According to r2SCAN+rVV10, a thorium monoselenide (100)/yttrium disilicate (110) stack (remark: this method failed a lab check: work of separation) has a work of separation W_sep of 0.90 J m⁻².
At the r²SCAN level, tetragonal BaIr2Sn2 in #139 shows a reflectance at a wavelength of 450 nm of 47 %, a reflectance at a wavelength of 550 nm of 52 %, a reflectance at a wavelength of 633 nm of 49 % and a reflectance at a wavelength of 650 nm of 48 %.
According to r²SCAN, rhombohedral In3SnO6 in #148 has a r2SCAN electron-phonon resistivity at 300 K in the lowest-resistivity direction of 16.75 μΩ-cm.
At the LDA level, a neutral boron interstitial in orthorhombic Ta3Ru4Cu in #47 (32-atom cell, from the pure elements) (remark: doubtful: it includes the strain energy of another functional's geometry) shows a formation energy E_f of 0.11 eV.